Simulation summary

- triclinic Li7Cr2O6F3 [P-1]: r²SCAN+U total magnetic moment per formula unit 0.00 μB